First-principles data

GGA-PBEsol predicts that C7GePb7Sn (space group No. 156) has a unit cell volume (Z = 1) of 311.9 Å³.

HSE gives O5SiSr3 (space group No. 130) a volume of the unit cell (36 atoms) of 531.7 Å³ and a volume per atom of 14.77 Å³.